First-principles data

VCoSrBaO6 (F-43m) was studied in r²SCAN, where its unit-cell volume equals 455.3 Å³ and its number of atoms in the cell equals 40.

Within r2SCAN+rVV10, CaRb2H2F2 (I4/mmm) is found to have a unit-cell volume of 283.9 Å³ and a number of formula units Z of 2.

Within r²SCAN, BaRhPtGe2 (I-4m2) is found to have a unit-cell volume (10 atoms) of 220.0 Å³.

KVAs (P4/nmm) was studied in GGA-PBEsol, where its unit-cell volume (6 atoms) equals 160.9 Å³.

Within PET-OMAD-S (machine-learned potential), In5B3As5Sb3 (R3m) is found to have a unit-cell volume (hexagonal axes) of 1167 Å³ and a number of atoms in the cell of 48.

the magnesium tin telluride MgSn4Te5 (R-3m) was studied in r²SCAN, where its unit-cell volume (hexagonal axes) equals 937.9 Å³ and its number of formula units Z equals 3.

Within r²SCAN, the Sr-Au-Sn compound SrAu4Sn6 (I-42m) is found to have a unit-cell volume (22 atoms) of 572.7 Å³ and a volume per atom of 26.03 Å³.

Within GGA-PBEsol, the barium calcium hafnium oxide BaCaHf2O6 (P4/mmm) is found to have a unit-cell volume of 139.0 Å³ and a number of formula units Z of 1.

Within r²SCAN, the Ir-Ru compound IrRu6 (R-3m) is found to have a unit-cell volume (hexagonal axes) of 286.5 Å³ and a number of atoms in the cell of 21.

Within SevenNet-l3i5 (machine-learned potential), SrTa2S5O (Cm) is found to have a unit-cell volume (Z = 2) of 409.2 Å³.

CaH2CdO2Cl2 (P3m1) was studied in GGA-PBEsol, where its unit-cell volume equals 120.5 Å³, its number of formula units Z equals 1 and its volume per atom equals 15.06 Å³.

Within r2SCAN+rVV10, Pd2Sb3Te (P-3m1) is found to have a unit-cell volume of 283.4 Å³ and a number of atoms in the cell of 12.